Simulation summary

We ran DFT-r2SCAN on Cu2MnSiS4 [Pmn21] (remark: without scattering by spins) and found that its aa component of the lattice thermal conductivity tensor at 300 K (BTE with r2SCAN force constants) is 4.58 W/mK, its lattice contribution to the thermal conductivity along b at 300 K (Boltzmann transport, r2SCAN meta-GGA) is 4.03 W/mK, its c-axis lattice thermal conductivity at 300 K from the Boltzmann transport equation with r2SCAN is 5.02 W/mK, its r2SCAN-BTE orientationally averaged lattice thermal conductivity at 300 K in the isotopically pure limit is 4.56 W/mK and its lattice thermal conductivity along the most conductive direction at 300 K (BTE, r2SCAN) is 5.02 W/mK.
We ran r2SCAN+rVV10 on the calcium lead selenide CaPb₄Se₅ [P4/nmm] and found that its aa component of the lattice thermal conductivity tensor at 300 K (BTE with r2SCAN force constants) is 1.71 W/mK, its lattice contribution to the thermal conductivity along b at 300 K (Boltzmann transport, r2SCAN meta-GGA) is 1.71 W/mK, its c-axis lattice thermal conductivity at 300 K from the Boltzmann transport equation with r2SCAN is 0.95 W/mK, its κ-weighted median phonon MFP (r2SCAN, BTE, 300 K) is 5.0 nm, its r2SCAN-BTE orientationally averaged lattice thermal conductivity at 300 K in the isotopically pure limit is 1.46 W/mK and its 4-phonon to total scattering rate ratio for heat-carrying modes (phonon BTE, r2SCAN, 300 K) is 11.9 %.
We ran r2SCAN+rVV10 on the silver indium aluminum telluride AgInAl₄Te₈ [C2] and found that its aa component of the lattice thermal conductivity tensor at 300 K (BTE with r2SCAN force constants) is 2.35 W/mK, its lattice contribution to the thermal conductivity along b at 300 K (Boltzmann transport, r2SCAN meta-GGA) is 2.40 W/mK, its c-axis lattice thermal conductivity at 300 K from the Boltzmann transport equation with r2SCAN is 2.38 W/mK, its κ-weighted median phonon MFP (r2SCAN, BTE, 300 K) is 95.8 nm, its r2SCAN-BTE orientationally averaged lattice thermal conductivity at 300 K in the isotopically pure limit is 2.40 W/mK and its 4-phonon to total scattering rate ratio for heat-carrying modes (phonon BTE, r2SCAN, 300 K) is 12.5 %.
We ran r2SCAN+rVV10 on the beryllium telluride BeTe [P6₃mc] and found that its aa component of the lattice thermal conductivity tensor at 300 K (BTE with r2SCAN force constants) is 62.25 W/mK, its lattice contribution to the thermal conductivity along b at 300 K (Boltzmann transport, r2SCAN meta-GGA) is 62.25 W/mK, its c-axis lattice thermal conductivity at 300 K from the Boltzmann transport equation with r2SCAN is 38.79 W/mK, its κ-weighted median phonon MFP (r2SCAN, BTE, 300 K) is 148.7 nm, its r2SCAN-BTE orientationally averaged lattice thermal conductivity at 300 K in the isotopically pure limit is 102.98 W/mK and its 4-phonon to total scattering rate ratio for heat-carrying modes (phonon BTE, r2SCAN, 300 K) is 10.3 %.
When orthorhombic Ca₂Si is calculated with DFT-r2SCAN, the aa component of the lattice thermal conductivity tensor at 300 K (BTE with r2SCAN force constants) is 2.23 W/mK, the lattice contribution to the thermal conductivity along b at 300 K (Boltzmann transport, r2SCAN meta-GGA) is 2.54 W/mK, the c-axis lattice thermal conductivity at 300 K from the Boltzmann transport equation with r2SCAN is 2.50 W/mK, the κ-weighted median phonon MFP (r2SCAN, BTE, 300 K) is 12.9 nm, the r2SCAN-BTE orientationally averaged lattice thermal conductivity at 300 K in the isotopically pure limit is 2.45 W/mK and the 4-phonon to total scattering rate ratio for heat-carrying modes (phonon BTE, r2SCAN, 300 K) is 7.1 %.
We ran r2SCAN+rVV10 on the bismuth scandium sulfide BiScS₃ [R3c] and found that its aa component of the lattice thermal conductivity tensor at 300 K (BTE with r2SCAN force constants) is 2.40 W/mK, its lattice contribution to the thermal conductivity along b at 300 K (Boltzmann transport, r2SCAN meta-GGA) is 2.40 W/mK, its c-axis lattice thermal conductivity at 300 K from the Boltzmann transport equation with r2SCAN is 2.99 W/mK, its κ-weighted median phonon MFP (r2SCAN, BTE, 300 K) is 60.9 nm, its r2SCAN-BTE orientationally averaged lattice thermal conductivity at 300 K in the isotopically pure limit is 2.60 W/mK and its 4-phonon to total scattering rate ratio for heat-carrying modes (phonon BTE, r2SCAN, 300 K) is 8.8 %.
When CuHg₂BSe₄ [I-4] is calculated with DFT-r2SCAN (remark: without scattering by electrons), the aa component of the lattice thermal conductivity tensor at 300 K (BTE with r2SCAN force constants) is 0.69 W/mK, the lattice contribution to the thermal conductivity along b at 300 K (Boltzmann transport, r2SCAN meta-GGA) is 0.69 W/mK, the c-axis lattice thermal conductivity at 300 K from the Boltzmann transport equation with r2SCAN is 0.59 W/mK, the r2SCAN-BTE orientationally averaged lattice thermal conductivity at 300 K in the isotopically pure limit is 0.67 W/mK and the lattice thermal conductivity along the most conductive direction at 300 K (BTE, r2SCAN) is 0.69 W/mK.
When wurtzite-stannite Cu₂MgSiSe₄ is calculated with DFT-r2SCAN, the aa component of the lattice thermal conductivity tensor at 300 K (BTE with r2SCAN force constants) is 3.74 W/mK, the lattice contribution to the thermal conductivity along b at 300 K (Boltzmann transport, r2SCAN meta-GGA) is 3.08 W/mK, the c-axis lattice thermal conductivity at 300 K from the Boltzmann transport equation with r2SCAN is 3.73 W/mK, the κ-weighted median phonon MFP (r2SCAN, BTE, 300 K) is 130.9 nm, the r2SCAN-BTE orientationally averaged lattice thermal conductivity at 300 K in the isotopically pure limit is 3.57 W/mK and the 4-phonon to total scattering rate ratio for heat-carrying modes (phonon BTE, r2SCAN, 300 K) is 13.5 %.
When zinc-blende ZnS is calculated with DFT-r2SCAN, the aa component of the lattice thermal conductivity tensor at 300 K (BTE with r2SCAN force constants) is 36.06 W/mK, the lattice contribution to the thermal conductivity along b at 300 K (Boltzmann transport, r2SCAN meta-GGA) is 36.06 W/mK, the c-axis lattice thermal conductivity at 300 K from the Boltzmann transport equation with r2SCAN is 36.06 W/mK, the κ-weighted median phonon MFP (r2SCAN, BTE, 300 K) is 289.8 nm, the r2SCAN-BTE orientationally averaged lattice thermal conductivity at 300 K in the isotopically pure limit is 40.58 W/mK and the 4-phonon to total scattering rate ratio for heat-carrying modes (phonon BTE, r2SCAN, 300 K) is 18.6 %. In the lab, it shows a thermal conductivity of 27 W/(m K) (m-ZnS grade) and a thermal conductivity of 26.5 W/(m K) (zincblende, 273 K).
When wolframite-type MgWO₄ is calculated with DFT-r2SCAN, the aa component of the lattice thermal conductivity tensor at 300 K (BTE with r2SCAN force constants) is 6.90 W/mK, the lattice contribution to the thermal conductivity along b at 300 K (Boltzmann transport, r2SCAN meta-GGA) is 5.29 W/mK, the c-axis lattice thermal conductivity at 300 K from the Boltzmann transport equation with r2SCAN is 10.20 W/mK, the κ-weighted median phonon MFP (r2SCAN, BTE, 300 K) is 30.0 nm, the r2SCAN-BTE orientationally averaged lattice thermal conductivity at 300 K in the isotopically pure limit is 7.54 W/mK and the 4-phonon to total scattering rate ratio for heat-carrying modes (phonon BTE, r2SCAN, 300 K) is 4.0 %.
When Sr2LaAgF8 [I4/mmm] is calculated with DFT-r2SCAN, the aa component of the lattice thermal conductivity tensor at 300 K (BTE with r2SCAN force constants) is 2.43 W/mK, the lattice contribution to the thermal conductivity along b at 300 K (Boltzmann transport, r2SCAN meta-GGA) is 2.43 W/mK, the c-axis lattice thermal conductivity at 300 K from the Boltzmann transport equation with r2SCAN is 2.55 W/mK, the κ-weighted median phonon MFP (r2SCAN, BTE, 300 K) is 23.5 nm, the r2SCAN-BTE orientationally averaged lattice thermal conductivity at 300 K in the isotopically pure limit is 2.47 W/mK and the 4-phonon to total scattering rate ratio for heat-carrying modes (phonon BTE, r2SCAN, 300 K) is 17.0 %.
When quaternary Heusler TiFeCoAl is calculated with DFT-r2SCAN, the aa component of the lattice thermal conductivity tensor at 300 K (BTE with r2SCAN force constants) is 71.97 W/mK, the lattice contribution to the thermal conductivity along b at 300 K (Boltzmann transport, r2SCAN meta-GGA) is 71.97 W/mK, the c-axis lattice thermal conductivity at 300 K from the Boltzmann transport equation with r2SCAN is 71.97 W/mK, the κ-weighted median phonon MFP (r2SCAN, BTE, 300 K) is 61.1 nm, the r2SCAN-BTE orientationally averaged lattice thermal conductivity at 300 K in the isotopically pure limit is 83.23 W/mK and the 4-phonon to total scattering rate ratio for heat-carrying modes (phonon BTE, r2SCAN, 300 K) is 6.0 %.
We ran r2SCAN+rVV10 on the calcium bismuth oxide CaBi₂O₄ [C2/m] and found that its aa component of the lattice thermal conductivity tensor at 300 K (BTE with r2SCAN force constants) is 2.80 W/mK, its lattice contribution to the thermal conductivity along b at 300 K (Boltzmann transport, r2SCAN meta-GGA) is 6.35 W/mK, its c-axis lattice thermal conductivity at 300 K from the Boltzmann transport equation with r2SCAN is 3.21 W/mK, its κ-weighted median phonon MFP (r2SCAN, BTE, 300 K) is 14.4 nm, its r2SCAN-BTE orientationally averaged lattice thermal conductivity at 300 K in the isotopically pure limit is 4.10 W/mK and its 4-phonon to total scattering rate ratio for heat-carrying modes (phonon BTE, r2SCAN, 300 K) is 10.9 %.
When the bismuth gallium selenide BiGaSe₃ [P2₁/m] is calculated with r2SCAN+rVV10, the aa component of the lattice thermal conductivity tensor at 300 K (BTE with r2SCAN force constants) is 0.62 W/mK, the lattice contribution to the thermal conductivity along b at 300 K (Boltzmann transport, r2SCAN meta-GGA) is 4.20 W/mK, the c-axis lattice thermal conductivity at 300 K from the Boltzmann transport equation with r2SCAN is 1.03 W/mK, the κ-weighted median phonon MFP (r2SCAN, BTE, 300 K) is 19.1 nm, the r2SCAN-BTE orientationally averaged lattice thermal conductivity at 300 K in the isotopically pure limit is 1.99 W/mK and the 4-phonon to total scattering rate ratio for heat-carrying modes (phonon BTE, r2SCAN, 300 K) is 9.7 %.
We ran DFT-r2SCAN on the strontium magnesium phosphide SrMg₅P₄ [P-3m1] and found that its aa component of the lattice thermal conductivity tensor at 300 K (BTE with r2SCAN force constants) is 2.44 W/mK, its lattice contribution to the thermal conductivity along b at 300 K (Boltzmann transport, r2SCAN meta-GGA) is 2.44 W/mK, its c-axis lattice thermal conductivity at 300 K from the Boltzmann transport equation with r2SCAN is 2.13 W/mK, its κ-weighted median phonon MFP (r2SCAN, BTE, 300 K) is 12.5 nm, its r2SCAN-BTE orientationally averaged lattice thermal conductivity at 300 K in the isotopically pure limit is 2.36 W/mK and its 4-phonon to total scattering rate ratio for heat-carrying modes (phonon BTE, r2SCAN, 300 K) is 14.2 %.
When Li₃Be₃As₂P [Cmcm] is calculated with DFT-r2SCAN, the aa component of the lattice thermal conductivity tensor at 300 K (BTE with r2SCAN force constants) is 3.65 W/mK, the lattice contribution to the thermal conductivity along b at 300 K (Boltzmann transport, r2SCAN meta-GGA) is 3.79 W/mK, the c-axis lattice thermal conductivity at 300 K from the Boltzmann transport equation with r2SCAN is 1.19 W/mK, the κ-weighted median phonon MFP (r2SCAN, BTE, 300 K) is 10.5 nm, the r2SCAN-BTE orientationally averaged lattice thermal conductivity at 300 K in the isotopically pure limit is 2.89 W/mK and the 4-phonon to total scattering rate ratio for heat-carrying modes (phonon BTE, r2SCAN, 300 K) is 20.5 %.
When ordered CdTe₀.₇₅Se₀.₂₅ [Pmm2] is calculated with DFT-r2SCAN, the aa component of the lattice thermal conductivity tensor at 300 K (BTE with r2SCAN force constants) is 4.31 W/mK, the lattice contribution to the thermal conductivity along b at 300 K (Boltzmann transport, r2SCAN meta-GGA) is 4.07 W/mK, the c-axis lattice thermal conductivity at 300 K from the Boltzmann transport equation with r2SCAN is 4.25 W/mK, the κ-weighted median phonon MFP (r2SCAN, BTE, 300 K) is 187.2 nm, the r2SCAN-BTE orientationally averaged lattice thermal conductivity at 300 K in the isotopically pure limit is 4.25 W/mK and the 4-phonon to total scattering rate ratio for heat-carrying modes (phonon BTE, r2SCAN, 300 K) is 25.7 %.
When the calcium manganese titanium oxide Ca₂MnTiO₆ [P2₁/c] is calculated with DFT-r2SCAN (remark: without scattering by spins), the aa component of the lattice thermal conductivity tensor at 300 K (BTE with r2SCAN force constants) is 6.71 W/mK, the lattice contribution to the thermal conductivity along b at 300 K (Boltzmann transport, r2SCAN meta-GGA) is 6.61 W/mK, the c-axis lattice thermal conductivity at 300 K from the Boltzmann transport equation with r2SCAN is 7.02 W/mK, the r2SCAN-BTE orientationally averaged lattice thermal conductivity at 300 K in the isotopically pure limit is 6.90 W/mK and the lattice thermal conductivity along the most conductive direction at 300 K (BTE, r2SCAN) is 7.31 W/mK.
When the strontium calcium tungsten oxide Sr₂CaWO₆ [P2₁/c] is calculated with DFT-r2SCAN, the aa component of the lattice thermal conductivity tensor at 300 K (BTE with r2SCAN force constants) is 2.63 W/mK, the lattice contribution to the thermal conductivity along b at 300 K (Boltzmann transport, r2SCAN meta-GGA) is 2.49 W/mK, the c-axis lattice thermal conductivity at 300 K from the Boltzmann transport equation with r2SCAN is 2.70 W/mK, the κ-weighted median phonon MFP (r2SCAN, BTE, 300 K) is 27.2 nm, the r2SCAN-BTE orientationally averaged lattice thermal conductivity at 300 K in the isotopically pure limit is 2.67 W/mK and the 4-phonon to total scattering rate ratio for heat-carrying modes (phonon BTE, r2SCAN, 300 K) is 11.4 %.
We ran DFT-r2SCAN on GaGeO₃ [P-31m] and found that its aa component of the lattice thermal conductivity tensor at 300 K (BTE with r2SCAN force constants) is 29.98 W/mK, its lattice contribution to the thermal conductivity along b at 300 K (Boltzmann transport, r2SCAN meta-GGA) is 29.98 W/mK, its c-axis lattice thermal conductivity at 300 K from the Boltzmann transport equation with r2SCAN is 20.09 W/mK, its κ-weighted median phonon MFP (r2SCAN, BTE, 300 K) is 185.7 nm, its r2SCAN-BTE orientationally averaged lattice thermal conductivity at 300 K in the isotopically pure limit is 27.21 W/mK and its 4-phonon to total scattering rate ratio for heat-carrying modes (phonon BTE, r2SCAN, 300 K) is 3.1 %.
When Gd5Ru2O12 [C2/m] is calculated with DFT-r2SCAN (remark: without scattering by spins), the aa component of the lattice thermal conductivity tensor at 300 K (BTE with r2SCAN force constants) is 8.92 W/mK, the lattice contribution to the thermal conductivity along b at 300 K (Boltzmann transport, r2SCAN meta-GGA) is 11.51 W/mK, the c-axis lattice thermal conductivity at 300 K from the Boltzmann transport equation with r2SCAN is 8.10 W/mK, the r2SCAN-BTE orientationally averaged lattice thermal conductivity at 300 K in the isotopically pure limit is 9.68 W/mK and the lattice thermal conductivity along the most conductive direction at 300 K (BTE, r2SCAN) is 11.51 W/mK.
We ran DFT-r2SCAN on the titanium tin oxide Ti₂SnO₆ [P-31m] and found that its aa component of the lattice thermal conductivity tensor at 300 K (BTE with r2SCAN force constants) is 7.98 W/mK, its lattice contribution to the thermal conductivity along b at 300 K (Boltzmann transport, r2SCAN meta-GGA) is 7.98 W/mK, its c-axis lattice thermal conductivity at 300 K from the Boltzmann transport equation with r2SCAN is 7.73 W/mK, its κ-weighted median phonon MFP (r2SCAN, BTE, 300 K) is 85.8 nm, its r2SCAN-BTE orientationally averaged lattice thermal conductivity at 300 K in the isotopically pure limit is 7.95 W/mK and its 4-phonon to total scattering rate ratio for heat-carrying modes (phonon BTE, r2SCAN, 300 K) is 13.7 %.